Computed values

[r²SCAN+rVV10] Cs2LiRhBr6 in #164: formation energy relative to the convex hull = 0.0 meV/atom, cohesive energy of the solid = 3.24 eV per atom, ρ_calc = 4.71 g/cc
[HSE06] Mg2PdSn in #59: calculated band gap = 0.0 eV
[G₀W₀@r²SCAN (with r²SCAN's spin-orbit coupling added)] Ba4TiO6 in R-3c: calculated G0W0+SOC direct band gap = 4.44 eV, calculated ΔEg (direct minus fundamental, SOC-corrected G0W0) = 0.00 eV
[r²SCAN] RaAl2As2O7 in #155: O 2p electron count per atom (filled states) = 5.1, centre of gravity of the occupied O 2p states with respect to the top of the valence band = -2.67 eV
[HSE06 + spin-orbit coupling] AlB2-type ZrB2, n-type conduction: largest ratio of power factor to scattering time at 300 K = 4.7 ×10¹⁰ W/(m K² s), largest ratio of power factor to scattering time at 600 K = 19 ×10¹⁰ W/(m K² s), largest ratio of power factor to scattering time at 900 K = 40 ×10¹⁰ W/(m K² s)
[r²SCAN-L] BaCu2P2 in #129 (remark: doubtful): near-Fermi-level density of states (DOS, window half-width ≈ 0.2 eV) = 0.412 states/eV per atom
[r²SCAN with HSE06 band edges] TmAgSe2 in #19, Tm self-interstitial (Tm(i)) (remark: From another starting structure this defect rearranged the whole cell, so a lower form exists, its energies are upper limits, and its levels may be wrong; 4f levels left out): E(3+/2+) - E_VBM = 1.51 eV, E_CBM - E(3+/2+) = 0.55 eV, E(2+/+) - E_VBM = 1.65 eV, E_CBM - E(2+/+) = 0.41 eV, E(+/0) - E_VBM = 1.89 eV, E_CBM - E(+/0) = 0.16 eV
[r²SCAN+rVV10] tetragonal Cu2CdSnS4 (001) grown on tetragonal WO3 (001): work of separation W_sep = 0.44 J m-2, d_min (film–substrate) = 2.03 Å, interfacial dipole energy = -1.53 eV
[r²SCAN + spin-orbit coupling] Ba2ZrTaS6 in #14 (remark: The undoped crystal's own electrons and holes change the coefficient by 10 μV/K or more up to 10²¹ per cm³ at 300 K, up to 10²¹ at 600 K and up to 10²¹ at 900 K, and the second set's often at heavier doping and lower temperature too. Those values, of which some even have their sign reversed, hang on the overlap, and on giving electrons and holes the same relaxation time. r2SCAN can close a real gap. HSE06 gives these bands no gap): number density of carriers of each sign without doping at 300 K = 1.8e+21 cm^-3, number density of carriers of each sign without doping at 600 K = 1.8e+21 cm^-3, number density of carriers of each sign without doping at 900 K = 1.9e+21 cm^-3
[r²SCAN shifted to the HSE06 gap] Li2AmSiO4 in #121: no(589 nm) = 2.02, n (E ∥ c, λ = 589 nm) = 2.00
[r²SCAN] La3Mg3IrAu2 in #189: imaginary part of the interband dielectric function at 0.5 eV = 80, imaginary part of the interband dielectric function at 0.75 eV = 59, imaginary part of the interband dielectric function at 1 eV = 24, imaginary part of the interband dielectric function at 1.25 eV = 17, imaginary part of the interband dielectric function at 1.5 eV = 19, imaginary part of the interband dielectric function at 2 eV = 15
[HSE06] Ga2MoO6 in #136: calculated band gap = 2.0 eV
[r²SCAN] NbVRhPt in Pmmm: electric field gradient Vzz at Nb = -1.68 ×10²¹ V/m², asymmetry parameter of the electric field gradient at Nb = 0.84, magnitude of e²qQ/h at the Nb site = 13.0 MHz, highest nuclear quadrupole resonance frequency of niobium = 2.04 MHz, electric field gradient Vzz at V = 0.60 ×10²¹ V/m²
[PBE0] monoclinic HfO2, pair made of a Nb-on-Hf substitution and a N interstitial defect (Nb(Hf)–N(i)) (remark: Nb_Hf–N_i(-2) can rearrange into a lower defect; Nb_Hf–N_i(-3) can rearrange into a lower defect; Nb_Hf–N_i can rearrange into a lower defect): E(2-/3-) - E_VBM = 5.11 eV
[r²SCAN] Rb2PO3F in #62: low-frequency dielectric constant = 6
[HSE06] Ni3Mo2O8(TeO3) in C2/m: largest sphere-integrated Ni moment magnitude = 1.71 Bohr magnetons